Computed values

| Formula | Symmetry | System | Method | Largest lasting moment of a d shell in the paramagnet [μB] | Largest instantaneous moment of a d shell [μB] |
|---|---|---|---|---|---|
| orthorhombic Ti2CrCN2 | Fmm2 | under 8 GPa | PBEsol+DMFT | 2.269 | 2.709 |